DFT results

r2SCAN+rVV10 predicts that In12Bi3Sb (P4/mmm) has a partial DOS of In 5s states at E_F per eV and In atom of 0.16, a partial DOS of In 5p states at E_F per eV and In atom of 0.24, a partial DOS of Bi 6s states at E_F per eV and Bi atom of 0.039, a partial DOS of Bi 6p states at E_F per eV and Bi atom of 0.60, a partial DOS of Sb 5s states at E_F per eV and Sb atom of 0.048 and a partial DOS of Sb 5p states at E_F per eV and Sb atom of 0.60.
r²SCAN predicts that the scandium iridium copper silicide ScIrCuSi2 (I-4m2) has an EFG V_zz (Sc) of -0.06 ×10²¹ V/m², an EFG asymmetry parameter η at the Sc site of 0.00, an absolute value of the nuclear quadrupole coupling constant of scandium of 0.337 MHz, a highest-frequency Sc NQR line of 0.072 MHz, an EFG V_zz (Cu) of 3.36 ×10²¹ V/m² and an EFG asymmetry parameter η at the Cu site of 0.00.
PET-OMat-S (machine-learned potential) predicts that the (100) surface of LaRuSn3 (I4mm) (9.5 Å film) has a γ_surf of 0.8 J/m².
WC gives ordered In2Se0.5S0.5 (Amm2) (+1.5% biaxial strain in the (001) plane) an average DOS within approximately ±0.2 eV of the Fermi level of 0.256 states/eV per atom.
r2SCAN+U gives CrSbO5 (C2/c) (remark: without LO-TO splitting) an ω_max(Γ) of 926 cm-1.
r²SCAN gives BaTi2As2O (P4/mmm) a K_0 of 80 GPa.
r²SCAN gives the manganese iridium sulfide MnIrS3 (R-3) a one-dimensional r.m.s. amplitude of vibration of manganese atoms at 298 K of 0.088 Å, a one-dimensional r.m.s. amplitude of vibration of iridium atoms at 298 K of 0.069 Å and a one-dimensional r.m.s. amplitude of vibration of sulfur atoms at 298 K of 0.080 Å.
r²SCAN gives the copper palladium oxide Cu3Pd4O12 (Im-3) a reflectance (λ = 450 nm) of 44 %, a reflectance (λ = 550 nm) of 37 %, a reflectance (λ = 633 nm) of 41 % and a reflectance (λ = 650 nm) of 42 %.
r2SCAN+rVV10 predicts that the rubidium thallium indium chloride RbTl2InCl4 (P2/m) has an E_above_hull of 71 meV atom⁻¹, a cohesive energy E_c of 3.06 eV per atom, a density ρ of 4.76 g/cm3 and a formation energy with SOC of -1.338 eV per atom.
r2SCAN+U predicts that the cadmium indium uranium chloride CdIn2UCl8 (P2/m) has an E_above_hull of 96 meV atom⁻¹ and a density ρ of 3.68 g/cm3.
r²SCAN gives YMnB4 (Pbam) a rigidity modulus of 193 GPa, a Young's modulus of 434 GPa, a ν of 0.12, a density ρ of 5.33 g/cm3, a bulk modulus (K) of 189 GPa and a universal anisotropy of 0.14.
DSH predicts that a neutral Te_Ga center (site 4 of 4) in ordered GaTe0.25S0.75 (P3m1) (32-atom cell) (remark: doubtful) has a theoretical max. energy gap near E_F of 0.486 eV and a theoretical electronic gap between occupied and empty levels of 0.486 eV.
r2SCAN+rVV10 predicts that Ba4AgTlI2 (P2/m) has a number of 6p electrons per thallium atom in filled states of 3.4, an occupied Tl 6p band center relative to the Fermi level of -0.55 eV, a number of 5p electrons per iodine atom in filled states of 5.7 and an occupied I 5p band center relative to the Fermi level of -4.99 eV.
r²SCAN predicts that the Mg-Au-Zn compound MgAu5Zn6 (Immm) has a g(E_F) of 0.22 per eV per atom.
r2SCAN+U predicts that aureolin (K3Co(NO2)6) has a dE_g/dP of -25.4 meV/GPa, a theoretical band gap volume deformation potential of 0.68 eV, a theoretical volume deformation potential of the minimum direct band gap of 0.73 eV and a bulk modulus (K) of 26.8 GPa.
r²SCAN gives the strontium palladium fluoride Sr2PdF6 (Cmce) a V/N of 16 A^3/atom.